Computed values

At the r2SCAN level, NaLuGe in F-43m shows a magnetic moment of 0.0 μB per atom.